At the r2SCAN level, MoCrP2 (No. 194) shows a magnetic moment of 0.00 μB per formula unit.
According to r2SCAN, Cs2NaLaSb2 (P-4m2) has a magnetic moment of 0.00 μB per formula unit.
At the r2SCAN level, Rh8Co (No. 139) (remark: not the ground state) shows a magnetic moment of 2.02 μB per formula unit.
According to r2SCAN, TiRh4Al3 (No. 139) has a magnetic moment of 0.00 μB per formula unit.
At the r2SCAN level, Na2RuNbO6 (No. 225) shows a magnetic moment of 0.00 μB per formula unit.
At the PBEsol level, ScVB4 (No. 191) shows a magnetic moment of 0.00 μB per formula unit.
According to PBE+rVV10L+U, As2FeGaO6 (No. 160) (remark: not the ground state) has a magnetic moment of 5.0 μB per formula unit.
According to r2SCANh, InGa2N3 (Cc) has a magnetic moment of 0.00 μB per formula unit.
According to r2SCAN+U, NbSbO4 (No. 30) has a magnetic moment of 0.00 μB per formula unit.
At the HSE06 level, NaTlO (R-3m) shows a magnetic moment of 0.00 μB per formula unit.
According to r2SCAN+U, Fe2Cr3O12 (Pbcn) has a magnetic moment of 0.00 μB per formula unit.
At the r2SCAN+U level, ZnFeF4 (No. 13) shows a magnetic moment of 0.00 μB per formula unit.